CuSnSb2 (I-42d, tetragonal)
functional: DFT-PBEsol
unit cell volume: 464.5 Å³
number of atoms in the cell: 16
volume per atom: 29.03 Å³

LaFe2B6 (Immm)
functional: DFT-r2SCAN
unit cell volume (Z = 2): 169.7 Å³
volume per atom: 9.430 Å³

Sr5V5O14 (P-3m1, trigonal)
functional: PBE+U
unit cell volume: 335.3 Å³
number of atoms in the cell: 24

CrRu5Ga4 (P4/mmm, tetragonal)
functional: DFT-r2SCAN
unit cell volume (10 atoms): 133.9 Å³
volume per atom: 13.39 Å³